Simulation summary

We ran HSE on NaAgC<sub>2</sub> in #123 and found that its calculated minimum direct energy gap is 2.62 eV.

We ran HSE on TlBiO<sub>2</sub> in #166 and found that its calculated minimum direct energy gap is 0.29 eV.

We ran GGA-PBE on LiGd<sub>2</sub>AuO<sub>6</sub> in #14 and found that its calculated minimum direct energy gap is 1.82 eV.

When BaUO<sub>4</sub> (barium uranate) in #166 is calculated with r²SCAN, the calculated minimum direct energy gap is 2.44 eV.

When ThUO4 in I4/mcm is calculated with r²SCAN, the calculated minimum direct energy gap is 0.81 eV.

We ran HSE on Cs<sub>2</sub>NaAgCl<sub>6</sub> in #139 and found that its calculated minimum direct energy gap is 1.07 eV.

When Cs<sub>3</sub>SbBr<sub>6</sub> in #167 is calculated with HSE, the calculated minimum direct energy gap is 3.91 eV.

When Sr2Sn in Pnma is calculated with HSE, the calculated minimum direct energy gap is 0.53 eV.

In experiments on ScN (Fm-3m), the smallest direct gap is 2.1 eV (rock-salt). We ran HSE on rock-salt ScN in Fm-3m and found that its calculated minimum direct energy gap is 2.01 eV.

We ran r²SCAN on CaBiF<sub>7</sub> in #59 and found that its calculated minimum direct energy gap is 3.11 eV.

When La<sub>2</sub>CuTiO<sub>6</sub> in #14 is calculated with r²SCAN, the calculated minimum direct energy gap is 0.88 eV.

We ran HSE on LiZnP (lithium zinc phosphide) in #216 and found that its calculated minimum direct energy gap is 2.65 eV.